According to mBEEF, hexagonal Zr$_{4}$MoN$_{3}$ (P6$_{3}$/mmc, hexagonal) has a unit-cell volume (Z = 2) of 221.5 Å³. At the HSE06 level, Mg4RhAu (P4/mmm) shows a unit-cell volume of 106.8 Å³, a number of formula units Z of 1 and a volume per atom of 17.81 Å³. According to r2SCAN+U, MnTiO(PO4) (C2/c) has a unit-cell volume of 377.0 Å³, a number of atoms in the cell of 32 and a volume per atom of 11.78 Å³. According to r2SCAN+rVV10, trigonal Cs$_{2}$AgNpI$_{6}$ (P$\bar{3}$m1, trigonal) has a unit-cell volume of 429.1 Å³ and a number of formula units Z of 1. According to r2SCAN, orthorhombic AgZn$_{2}$AlTe$_{4}$ (Pmn2$_{1}$, orthorhombic) has a unit-cell volume (16 atoms) of 474.6 Å³. According to PET-MAD-S 1.6 (machine-learned potential), As1 Ga1 S2 Te1 (Imm2, No. 44) (remark: doubtful: it relaxed to a cell whose proportions differ from the given one's by over 8%) has a unit-cell volume (Z = 4) of 571.8 Å³ and a volume per atom of 28.59 Å³. At the PBE level, Cd4SSeTe2 (Pm) shows a unit-cell volume of 254.3 Å³, a number of formula units Z of 1 and a volume per atom of 31.79 Å³. At the r2SCAN+rVV10 level, hexagonal NiCu$_{5}$ (P$\bar{6}$m2, hexagonal) shows a unit-cell volume of 66.64 Å³ and a number of atoms in the cell of 6. At the r2SCAN level, monoclinic Ca$_{2}$EuRuO$_{6}$ (Pc, monoclinic) shows a unit-cell volume of 257.4 Å³ and a number of formula units Z of 2. According to PBEsol, PdNiGe2 (Pmn21) has a unit-cell volume of 116.5 Å³ and a number of atoms in the cell of 8. At the r2SCAN level, LiU(BO3)2 (R-3) shows a unit-cell volume (hexagonal axes, 30 atoms) of 323.1 Å³. At the PBEsol level, cubic Cs$_{3}$ScF$_{6}$ (Fm$\bar{3}$m, cubic) shows a unit-cell volume (40 atoms) of 877.0 Å³. At the r2SCANh level, MgAl2O4 spinel (Fd-3m) shows a unit-cell volume of 524.2 Å³ and a number of formula units Z of 8. According to PBE, hcp Co has a unit-cell volume (2 atoms) of 21.65 Å³ and a volume per atom of 10.83 Å³. At the r2SCAN level, Al4SnS7 (Pc) shows a unit-cell volume of 559.9 Å³, a number of formula units Z of 2 and a volume per atom of 23.33 Å³. According to PBEsol, orthorhombic NbSiCSn (Pmn2$_{1}$, orthorhombic) has a unit-cell volume of 123.3 Å³ and a number of formula units Z of 2.